Simulation summary

1. YMnSi (space group P4/nmm): r2SCAN unit cell volume 116.0 Å³, number of atoms in the cell 6, volume per atom 19.34 Å³
2. rubidium potassium palladium carbide (RbKPdC2) (space group P3m1): r2SCAN unit cell volume 126.4 Å³, number of atoms in the cell 5, volume per atom 25.28 Å³
3. potassium lead antimonide (K2PbSb2) (space group Ibam): HSE06 unit-cell volume 846.3 Å³, number of formula units Z 4
4. AmLiO6SrTe (space group Pc): r2SCAN cell volume V (20 atoms) 248.6 Å³
5. InGaSe2 (space group Pmn21): r2SCAN (remark: doubtful: it relaxed to a cell whose proportions differ from the given one's by over 8%) volume of the conventional unit cell 207.7 Å³, number of formula units Z 2
6. barium hafnium oxide (Ba4HfO6) (space group R-3c): SevenNet-0 (machine-learned potential) unit cell volume (hexagonal axes) 1256 Å³, number of formula units Z 6, volume per atom 19.02 Å³
7. strontium tetraborate (space group Pmn21): HSE06 unit cell volume 200.9 Å³, number of atoms in the cell 24
8. BCNa (space group P63/mmc): r²SCAN+rVV10 unit cell volume (Z = 2) 56.40 Å³